At the DFT (PBEsol) level, VCu6In in P4/mmm (remark: not the ground state) shows a cell volume V of 102.7 Å³, a number of atoms in the cell of 8 and a volume per atom of 12.83 Å³.
At the PBE+D3 level, AgIn in P-6m2, #187 shows a cell volume V of 41.03 Å³ and a number of formula units Z of 1.
At the DFT (PBE) level, Y8Fe5C12 in C2/m shows a cell volume V of 713.5 Å³ and a number of formula units Z of 2.
According to DFT (PBEsol), Ba2SrRuO6 in R-3, #148 (remark: not the ground state) has a cell volume V (hexagonal axes) of 455.8 Å³ and a number of formula units Z of 3.
According to revPBE+D3, Ba2BiFeS5 in Pnma, #62 has a cell volume V of 906.5 Å³ and a number of atoms in the cell of 36.
According to PET-OMat-S (machine-learned potential), Mg4S2SeTe in P2/m has a cell volume V of 166.3 Å³, a number of formula units Z of 1 and a volume per atom of 20.78 Å³.
According to DFT (PBE), Lu2Ni3ZnSi4 in Ibam, #72 has a cell volume V (Z = 4) of 599.6 Å³.
At the GFN1-xTB (tight binding) level, ordered GaP0.5As0.5 in R3m, #160 shows a cell volume V (hexagonal axes) of 556.8 Å³ and a number of atoms in the cell of 24.
According to r2SCAN meta-GGA, Na3ScThO5 in Cm, #8 has a cell volume V of 267.4 Å³ and a number of formula units Z of 2.
At the PET-OMat-S+D3(BJ) (machine-learned potential) level, Rb2HfI6 in R-3 shows a cell volume V (hexagonal axes) of 1130 Å³ and a number of atoms in the cell of 27.
According to SevenNet-l3i5 (machine-learned potential), Mn3CuZn4 in Cmmm, #65 has a cell volume V (16 atoms) of 216.4 Å³.
At the r2SCAN meta-GGA level, CoPt in P63/mmc, #194 shows a cell volume V (Z = 12) of 322.1 Å³ and a volume per atom of 13.42 Å³.
At the PET-MAD-S 1.6+D3(BJ) (machine-learned potential) level, 1T-HfS2 in P-3m1, #164 shows a cell volume V of 67.09 Å³, a number of atoms in the cell of 3 and a volume per atom of 22.36 Å³.
According to DFT (PBEsol), LiMnO2 in P-1, #2 has a cell volume V of 36.04 Å³, a number of atoms in the cell of 4 and a volume per atom of 9.010 Å³.
According to optB88-vdW, Zn2InPN4 in I-4, #82 has a cell volume V of 192.0 Å³ and a number of atoms in the cell of 16.
According to DFT-LDA, Tl2MnCl6 in Fm-3m, #225 has a cell volume V of 803.8 Å³ and a number of formula units Z of 4.
According to r2SCAN meta-GGA, TlInP2Se6 in P-1, #2 has a cell volume V (20 atoms) of 565.0 Å³.
At the DFT (PBE) level, PtRu3Ge2Si2 in Amm2, #38 shows a cell volume V of 229.6 Å³, a number of atoms in the cell of 16 and a volume per atom of 14.35 Å³.
According to HSE06 hybrid DFT, Mg2HgTe3 in Cc, #9 has a cell volume V (24 atoms) of 822.7 Å³.
According to r2SCAN+rVV10, TlMg2InCl6 in C2/c, #15 has a cell volume V of 1157 Å³ and a number of atoms in the cell of 40.
According to r2SCAN+rVV10, Rb2(N3)Br in P4/mbm, #127 has a cell volume V of 278.0 Å³, a number of formula units Z of 2 and a volume per atom of 23.17 Å³.
According to HSE06 hybrid DFT, Sc2Y2As2BiSb in Pm, #6 has a cell volume V (8 atoms) of 201.6 Å³.
According to GFN1-xTB (tight binding), ordered Ga1.5Al0.5O3 in R3, #146 has a cell volume V (hexagonal axes) of 309.9 Å³ and a number of atoms in the cell of 30.
At the RPBE level, calcite-type CoCO3 shows a cell volume V (hexagonal axes, 30 atoms) of 300.6 Å³ and a volume per atom of 10.02 Å³.
At the DFT (PBEsol) level, BaTiO3 in P63/mmc, #194 shows a cell volume V of 143.6 Å³, a number of formula units Z of 2 and a volume per atom of 14.36 Å³.
According to r2SCAN+rVV10, KCaCu2Sb2 in P-3m1, #164 has a cell volume V of 156.2 Å³ and a number of formula units Z of 1.
According to DFT-LDA, LaTaN2O in Fmm2, #42 has a cell volume V (40 atoms) of 509.9 Å³ and a volume per atom of 12.75 Å³.
At the DFT (PBE) level, V3GeS4O in P-6m2, #187 shows a cell volume V (Z = 1) of 155.2 Å³ and a volume per atom of 17.24 Å³.
According to DFT (PBEsol), CaLaAuZn in F-43m has a cell volume V of 388.7 Å³ and a number of atoms in the cell of 16.
According to DFT (PBEsol), NbNi2 in Immm, #71 has a cell volume V of 75.82 Å³ and a number of formula units Z of 2.
At the r2SCAN meta-GGA level, NbGa2Al in I4/mmm, #139 shows a cell volume V (Z = 2) of 124.3 Å³.
According to DFT (PBEsol), Ba2SrPbTeS3 in Pm has a cell volume V of 250.1 Å³, a number of formula units Z of 1 and a volume per atom of 31.26 Å³.